Simulation summary

Compound	Symmetry	System	Functional	Remark	Result
CoCu11	C2/m	+1.5% biaxial strain in the (010) plane	SevenNet-0 (machine-learned potential)	-	strain energy per atom 2.962 meV atom⁻¹; average in-plane stress (tensile positive) 2.704 GPa
AsGa₄NP₂	I4̄2m	sheared by +1.8% between the [110] and [001] axes	LDA	-	strain energy per atom 1.430 meV atom⁻¹; tangential stress 1.437 GPa
Br₃ClCs₂Hg	Immm	biaxial ε∥ = +1%, (100) plane	r²SCAN+rVV10+SOC	-	strain energy per atom 0.847 meV atom⁻¹; average in-plane stress (tensile positive) 0.358 GPa
GeMgO₃	R3	biaxial ε∥ = -3.6%, (0001) plane	rigid-ion Morse (force field)	-	strain energy per atom 37.55 meV atom⁻¹; average in-plane stress (tensile positive) -18.11 GPa
ordered Ga₀.₅Al₀.₅N	I4̄2d	(001)-plane biaxial strain: -2.25%, cell clamped out of plane	r2SCAN	-	strain energy per atom 16.86 meV atom⁻¹; average in-plane stress (tensile positive) -11.18 GPa
ordered ZnS₀.₅Se₀.₅	I4̄2d	biaxial ε∥ = -0.5%, (110) plane	Stillinger-Weber (force field)	-	strain energy per atom 0.496 meV atom⁻¹; average in-plane stress (tensile positive) -0.746 GPa
Co₅Cu	Cmmm	biaxial ε∥ = +0.75%, (100) plane	MACE-MPA-0 (machine-learned potential)	-	strain energy per atom 0.900 meV atom⁻¹; average in-plane stress (tensile positive) 1.693 GPa
AuPS₂	Pm	(100)-plane biaxial strain: +2%, cell clamped out of plane	r²SCAN+D3(BJ)	-	strain energy per atom 7.315 meV atom⁻¹; average in-plane stress (tensile positive) 2.562 GPa
As₂In₇Sb₅	R3m	under uniaxial strain of -1.5% in the [112̄0] direction	r2SCAN	-	strain energy per atom 1.387 meV atom⁻¹; uniaxial stress σ (positive in tension) -0.921 GPa
As₄Cu₂Sr₃Zn₂	P3̄m1	biaxial ε∥ = +1.2%, (0001) plane	SevenNet-l3i5 (machine-learned potential)	-	strain energy per atom 2.441 meV atom⁻¹; average in-plane stress (tensile positive) 1.393 GPa
CMo₂N₃Nb₂	P3m1	under uniaxial strain of +1.2% in the [0001] direction	MACE-MPA-0 (machine-learned potential)	-	strain energy per atom 2.411 meV atom⁻¹; uniaxial stress σ (positive in tension) 6.025 GPa
BiIn₄P₂Sb	Pmm2	under uniaxial strain of -0.5% in the [100] direction	PBEsol	-	strain energy per atom 0.224 meV atom⁻¹; uniaxial stress σ (positive in tension) -0.336 GPa
ordered ZnS₀.₅Te₀.₅	R3m	biaxial ε∥ = +2%, (101̄0) plane	PBEsol	-	strain energy per atom 5.391 meV atom⁻¹; average in-plane stress (tensile positive) 2.127 GPa
ordered Sn₀.₅Ge₀.₂₅Si₀.₂₅	R3m	biaxial ε∥ = -3%, (0001) plane	PET-OMAD-S (machine-learned potential)	-	strain energy per atom 18.04 meV atom⁻¹; average in-plane stress (tensile positive) -3.590 GPa
4H-Ge	-	under uniaxial strain of -0.8% in the [112̄0] direction	GFN1-xTB (tight binding)	-	strain energy per atom 0.453 meV atom⁻¹; uniaxial stress σ (positive in tension) -0.724 GPa
In2Al5GaTe4S4	Cm	+1.2% biaxial strain in the (100) plane	PET-OMAD-S+D3(BJ) (machine-learned potential)	-	strain energy per atom 1.498 meV atom⁻¹; average in-plane stress (tensile positive) 0.802 GPa
Co₆SbSi	P4/mmm	under uniaxial strain of -1.5% in the [001] direction	SevenNet-l3i5 (machine-learned potential)	-	strain energy per atom 0.834 meV atom⁻¹; uniaxial stress σ (positive in tension) -1.440 GPa
S₃Ti	Cmcm	biaxial ε∥ = +0.75%, (010) plane	r²SCAN+D3(BJ)	-	strain energy per atom 1.040 meV atom⁻¹; average in-plane stress (tensile positive) 1.173 GPa
SSe₂Te₃Zn₆	Pm	biaxial ε∥ = +3%, (001) plane	Stillinger-Weber (force field)	-	strain energy per atom 18.78 meV atom⁻¹; average in-plane stress (tensile positive) 3.761 GPa
BaHBrCl	Pm	-1% biaxial strain in the (001) plane	r²SCAN+D4	-	strain energy per atom 0.766 meV atom⁻¹; average in-plane stress (tensile positive) -0.477 GPa
Ba₂O₆SeZn	Fm3̄m	biaxial ε∥ = +1.2%, (001) plane	r²SCAN+D3(BJ)	-	strain energy per atom 1.152 meV atom⁻¹; average in-plane stress (tensile positive) 1.157 GPa
Br₄Cs₄FrH	I4/m	ε = +3% along [100], all other strain components zero	PBEsol	-	strain energy per atom 2.635 meV atom⁻¹; uniaxial stress σ (positive in tension) 0.596 GPa
Co₂Mg₃Y₄	P2/m	under uniaxial strain of +0.75% in the [100] direction	SevenNet-0 (machine-learned potential)	-	strain energy per atom 0.178 meV atom⁻¹; uniaxial stress σ (positive in tension) 0.305 GPa
ordered In₀.₅Al₀.₅N	P3m1	under uniaxial strain of -0.75% in the [0001] direction	PET-OMat-S (machine-learned potential)	-	strain energy per atom 0.613 meV atom⁻¹; uniaxial stress σ (positive in tension) -1.897 GPa
Li₃NbS₂Se₂	Cmm2	biaxial ε∥ = +1.6%, (100) plane	PBEsol	-	strain energy per atom 0.716 meV atom⁻¹; average in-plane stress (tensile positive) 0.314 GPa
CoAl2SO8	Cmmm	+1.6% biaxial strain in the (001) plane, other dimensions held	PET-OMat-S (machine-learned potential)	-	strain energy per atom 5.403 meV atom⁻¹; average in-plane stress (tensile positive) 5.958 GPa
ordered In₀.₇₅Ga₀.₂₅As₀.₅Sb₀.₅	Pmm2	biaxial ε∥ = -1.5%, (001) plane	PBEsol	-	strain energy per atom 3.079 meV atom⁻¹; average in-plane stress (tensile positive) -1.101 GPa
antiperovskite OSnSr₃	-	(001)-plane biaxial strain: +2.4%, cell clamped out of plane	MACE-MPA-0 (machine-learned potential)	-	strain energy per atom 10.47 meV atom⁻¹; average in-plane stress (tensile positive) 2.397 GPa
zircon-type LuO₄V	I4₁/amd	biaxial ε∥ = +1.5%, (001) plane	PET-MAD-S 1.6 (machine-learned potential)	-	strain energy per atom 4.501 meV atom⁻¹; average in-plane stress (tensile positive) 3.641 GPa
ordered Ge₀.₅Sn₀.₅S₀.₇₅Se₀.₂₅	R3m	sheared by +3.38% between the [11̄00] and [0001] axes	r2SCAN	doubtful: it relaxed to a cell whose proportions differ from the given one's by over 8%	strain energy per atom 2.139 meV atom⁻¹; tangential stress 0.815 GPa
CCl₃F₃Ge	C2/m	ε = +3% along [100], all other strain components zero	r²SCAN+D3(BJ)	-	strain energy per atom 0.795 meV atom⁻¹; uniaxial stress σ (positive in tension) 0.339 GPa
Ga4Al2P3As3	P-4m2	+4.5% uniaxial strain along [100]	r²SCAN+D4	-	strain energy per atom 16.65 meV atom⁻¹; uniaxial stress σ (positive in tension) 5.434 GPa